We ran r2SCAN+rVV10 on Nb₅B₆ (010) with a LaH₂ (110) overlayer and found that its interface separation energy is 2.25 J/m², its shortest distance across the interface is 1.94 angstrom and its contact potential difference is -2.43 eV.

We ran DFT-r2SCAN on Nb3W5 (space group Im-3m) and found that its calculated density is 14.99 g/cm³, its ⟨dNN⟩ is 2.783 angstrom, its lattice constant a is 6.427 angstrom and its average of the 8 shortest interatomic distances from the Nb site is 2.783 angstrom.

When the (150) surface of Ga₃Pt₄La₂ (space group Cmce) is calculated with DFT-r2SCAN, the surface energy σ is 1.12 J/m².

When Na3Sm2TmSe6 (space group C2/m) is calculated with r2SCAN+rVV10 shifted to the HSE06 gap, the refractive index at 589 nm normal to the ab plane is 2.42, the index of refraction for b-polarized light (589 nm) is 2.60 and the na(589 nm) is 2.60.